Hf2Co6C (Fm-3m, cubic) by WC (remark: doubtful: the run may have ended in a false, metastable or unconverged electronic or spin state) → net magnetic moment μ 0.00 μB/atom
ZrBeSi (P6_3/mmc, hexagonal) by r²SCAN → net magnetic moment μ 0.00 μB/atom
SrMoSiO6 (P-31c, trigonal) by r²SCAN → net magnetic moment μ 0.00 μB/atom
C14H12FeN2O6 (C2/c, monoclinic) by r2SCAN+rVV10 → net magnetic moment μ 0.00 μB/atom
MgNi7Sb2 (I4/mmm, tetragonal) by r²SCAN → net magnetic moment μ 0.08 μB/atom
Na2USnCl8 (P2/m, monoclinic) by r2SCAN+U → net magnetic moment μ 0.17 μB/atom
La6Ag5Sb (Immm, orthorhombic) by r²SCAN → net magnetic moment μ 0.17 μB/atom
CrPt (P4/mmm, tetragonal), uniaxial strain ε = -3% along [001] by LDA → net magnetic moment μ 0.00 μB/atom